According to hybrid DFT (HSE06), the Si–vacancy complex (Si_Sc–V_Sc) in cubic Sc2O3 (remark: shallow levels aren't counted) has a lowest stable charge of -4 e.
According to hybrid DFT (HSE06), the Hf–N complex (Hf_Zr–N_O) in monoclinic ZrO2 (remark: shallow levels aren't counted) has a lowest stable charge of -1 e.
At the hybrid DFT (HSE06) level, a C-for-O substitution in monoclinic Ga2O3 (remark: shallow levels aren't counted) shows a lowest stable charge of -2 e.
At the hybrid DFT (HSE06) level, the Ga–N complex (Ga_Zn–N_O) in InGaZnO4 (P2/m) (long-range-ordered alloy) (remark: shallow levels aren't counted) shows a lowest stable charge of 0 e.
At the hybrid DFT (HSE06) level, the Te–vacancy complex (Te_As–V_As) in zinc-blende AlAs (remark: the host may rearrange around Te_As–v_As(-1); Te_As–v_As can rearrange into a lower defect; shallow levels aren't counted) shows a lowest stable charge of -1 e.
According to hybrid DFT (HSE06), Ba on Hf's site next to Ti on Hf's site in monoclinic HfO2 (P21/c) (remark: shallow levels aren't counted) has a lowest stable charge of -3 e.
At the hybrid DFT (HSE06) level, the Ti–vacancy complex (Ti_Hf–V_Si) in zircon-type HfSiO4 (remark: the host may rearrange around Ti_Hf–v_Si(-5); Ti_Hf–v_Si(-5) may not be converged; Ti_Hf–v_Si can rearrange into a lower defect; shallow levels aren't counted) shows a lowest stable charge of -5 e.
According to hybrid DFT (HSE06), the Sn–C complex (Sn_C–C_i) in C (Fd-3m) (remark: Sn_C–C_i(-2) may not be converged; shallow levels aren't counted) has a lowest stable charge of -2 e.